Computed values

Ba2CuOsO6 (I4/mmm)
functional: DFT (r2SCAN)
entropy of lattice vibrations at 50 K: 25 J/(mol K)
entropy of lattice vibrations at 100 K: 80 J/(mol K)
entropy of lattice vibrations at 200 K: 182 J/(mol K)
entropy of lattice vibrations at 298 K: 260 J/(mol K)
entropy of lattice vibrations at 600 K: 419 J/(mol K)
entropy of lattice vibrations at 1000 K: 543 J/(mol K)

Co(C2H8N2)(C2O4) (P-1)
functional: r²SCAN+rVV10
entropy of lattice vibrations at 50 K: 15 J/(mol K)
entropy of lattice vibrations at 100 K: 55 J/(mol K)
entropy of lattice vibrations at 200 K: 137 J/(mol K)
entropy of lattice vibrations at 298 K: 205 J/(mol K)
entropy of lattice vibrations at 600 K: 376 J/(mol K)
entropy of lattice vibrations at 1000 K: 549 J/(mol K)

LaCu6Al5 (Fddd)
functional: DFT (r2SCAN)
E above hull: 0.0 meV per atom
E_coh per atom: 4.18 eV atom⁻¹
total density of states (TDOS) at EF: 0.20 per eV per atom
unenhanced Sommerfeld coefficient γ: 5.8 mJ/(mol K²)
density: 6.13 g cm⁻³

Y3Ni6Sn5 (Immm)
functional: DFT (r2SCAN)
E above hull: 17 meV per atom
E_coh per atom: 4.56 eV atom⁻¹
total density of states (TDOS) at EF: 0.79 per eV per atom
unenhanced Sommerfeld coefficient γ: 26.2 mJ/(mol K²)
density: 7.90 g cm⁻³
formation enthalpy with spin-orbit coupling: -0.515 eV atom⁻¹